Simulation summary

Crystal  Space group  Method  Remark  Result
lutetium oxychloride  #129  optB86b-vdW  -  magnetic moment 0.00 μB/formula unit
ScSbCo2O6  #146  PBE+U  -  magnetic moment 0.00 μB/formula unit
Rh21Pd6Ni  #99  DFT-PBE  another spin order may be lower  magnetic moment per formula unit 2.10 μB
Mg7Zn56SnO64  #8  DFT (r2SCAN)  -  magnetic moment per formula unit 0.00 μB